Calculated properties

Task: estimate the G0W0@r2SCAN, before the exciton result for CaGeO3 (I41/a).
Answer: calculated band gap by G0W0, before the exciton 5.55 eV

Task: estimate the G0W0@r2SCAN, before the exciton result for CsKTe3 (Cmc2_1).
Answer: calculated band gap by G0W0, before the exciton 1.35 eV

Q: What does G0W0@r2SCAN, before the exciton give for C15H8O2NF3 (Cc)?
A: The calculated band gap by G0W0, before the exciton is 5.54 eV.